- rhombohedral Au$_3$SbS$_3$ (space group R3c, no. 161), Cl replacing S, in the growth that favours it most: r2SCAN with HSE06 band edges formation energy at the VBM for charge state +1 0.34 eV, formation energy at the VBM for charge state 0 1.60 eV, formation energy at the VBM for charge state -1 3.32 eV
- Cd (0001)–MoSi$_2$ (101) interface: r2SCAN+rVV10 interfacial cleavage energy 1.52 J m⁻², min(W$_{sep}$, 2γ_metal) 0.92 J m⁻², equilibrium wetting angle θ$_{eq}$ 0 degrees, equilibrium interfacial distance d$_0$ 2.27 Å